- CsSb2F11 [P2_1/c]: HSE06 hybrid DFT calculated E_gap 7.19 eV
- CoPd3 [I4/mmm], (100) surface plane, 3.8 Å film: DFT-LDA (remark: doubtful: it includes the strain energy of another functional's geometry) E_surf 2.17 J/m2